* GaGeS in R-3m, #166, evaluated at temperature T = 600 K: r2SCAN+rVV10 frequency below which heat is carried in 100 nm grains (50%) 76 cm-1, frequency below which heat is carried in 100 nm grains (90%) 133 cm-1
* SrGeO3 in C2/c, at 600 K: DFT-r2SCAN frequency below which heat is carried in 100 nm grains (50%) 69 cm-1, frequency below which heat is carried in 100 nm grains (90%) 427 cm-1
* Sr2Cu(PO4)2 in C2/m, #12, evaluated at temperature T = 300 K: DFT-r2SCAN frequency below which heat is carried in 100 nm grains (50%) 72 cm-1, frequency below which heat is carried in 100 nm grains (90%) 247 cm-1
* Bi2CuO4 in I4cm, at 600 K: DFT-r2SCAN frequency below which heat is carried in 100 nm grains (50%) 44 cm-1, frequency below which heat is carried in 100 nm grains (90%) 266 cm-1
* Mg2Al2Se4S in P-3m1, #164, evaluated at temperature T = 300 K: r2SCAN+rVV10 frequency below which heat is carried in 100 nm grains (50%) 83 cm-1, frequency below which heat is carried in 100 nm grains (90%) 140 cm-1
* CuMgCoO4 in Imma, #74, evaluated at temperature T = 600 K: r2SCAN+U frequency below which heat is carried in 100 nm grains (50%) 116 cm-1, frequency below which heat is carried in 100 nm grains (90%) 303 cm-1
* CuGa3As2Se2 in P-4m2, #115, evaluated at temperature T = 600 K: DFT-r2SCAN frequency below which heat is carried in 100 nm grains (50%) 62 cm-1, frequency below which heat is carried in 100 nm grains (90%) 110 cm-1
* SrSm2Al2O7 in I4/mmm, #139, evaluated at temperature T = 600 K: DFT-r2SCAN frequency below which heat is carried in 100 nm grains (50%) 152 cm-1, frequency below which heat is carried in 100 nm grains (90%) 531 cm-1
* CaSnB2S6 in R-3, #148, evaluated at temperature T = 300 K: DFT-r2SCAN frequency below which heat is carried in 100 nm grains (50%) 59 cm-1, frequency below which heat is carried in 100 nm grains (90%) 174 cm-1
* La3BeCrS7 in P6_3, #173, evaluated at temperature T = 600 K: DFT-r2SCAN frequency below which heat is carried in 100 nm grains (50%) 46 cm-1, frequency below which heat is carried in 100 nm grains (90%) 169 cm-1
* BaEr2NiO5 in Immm, #71, evaluated at temperature T = 300 K: r2SCAN+U frequency below which heat is carried in 100 nm grains (50%) 79 cm-1, frequency below which heat is carried in 100 nm grains (90%) 299 cm-1
* SrGeRuO5 in C2/c, at 300 K: DFT-r2SCAN frequency below which heat is carried in 100 nm grains (50%) 85 cm-1, frequency below which heat is carried in 100 nm grains (90%) 263 cm-1
* double perovskite Ba2MnMoO6, evaluated at temperature T = 600 K: r2SCAN+U frequency below which heat is carried in 100 nm grains (50%) 81 cm-1, frequency below which heat is carried in 100 nm grains (90%) 250 cm-1
* spinel magnesium manganese(III) oxide in I4_1/amd, #141, evaluated at temperature T = 300 K: r2SCAN+U frequency below which heat is carried in 100 nm grains (50%) 112 cm-1, frequency below which heat is carried in 100 nm grains (90%) 364 cm-1
* ν-samarium orthoborate, evaluated at temperature T = 600 K: DFT-r2SCAN frequency below which heat is carried in 100 nm grains (50%) 65 cm-1, frequency below which heat is carried in 100 nm grains (90%) 243 cm-1
* BaPdMoO6 in P312, #149, evaluated at temperature T = 600 K: DFT-r2SCAN frequency below which heat is carried in 100 nm grains (50%) 60 cm-1, frequency below which heat is carried in 100 nm grains (90%) 264 cm-1
* Sr2PdHfO6 in P2_1/c, #14, evaluated at temperature T = 300 K: DFT-r2SCAN frequency below which heat is carried in 100 nm grains (50%) 82 cm-1, frequency below which heat is carried in 100 nm grains (90%) 333 cm-1
* FeRuO4 in P21/c, at 600 K: r2SCAN+U frequency below which heat is carried in 100 nm grains (50%) 107 cm-1, frequency below which heat is carried in 100 nm grains (90%) 240 cm-1
* double half-Heusler Ti2Ni2InSb, evaluated at temperature T = 600 K: DFT-r2SCAN frequency below which heat is carried in 100 nm grains (50%) 77 cm-1, frequency below which heat is carried in 100 nm grains (90%) 129 cm-1
* potassium hafnium fluoride in C2/c, #15, evaluated at temperature T = 300 K: DFT-r2SCAN frequency below which heat is carried in 100 nm grains (50%) 56 cm-1, frequency below which heat is carried in 100 nm grains (90%) 345 cm-1
* Mg30ZnFeO32 in P4/mmm, at 600 K: r2SCAN+U frequency below which heat is carried in 100 nm grains (50%) 144 cm-1, frequency below which heat is carried in 100 nm grains (90%) 438 cm-1
* Ba2P7Cl in P21/m, at 300 K: r2SCAN+rVV10 frequency below which heat is carried in 100 nm grains (50%) 45 cm-1, frequency below which heat is carried in 100 nm grains (90%) 124 cm-1
* manganese orthostannate in Imma, #74, evaluated at temperature T = 300 K: r2SCAN+U frequency below which heat is carried in 100 nm grains (50%) 80 cm-1, frequency below which heat is carried in 100 nm grains (90%) 219 cm-1
* Mn2TeS6 in C2/m, #12, evaluated at temperature T = 600 K: r2SCAN+rVV10 frequency below which heat is carried in 100 nm grains (50%) 71 cm-1, frequency below which heat is carried in 100 nm grains (90%) 156 cm-1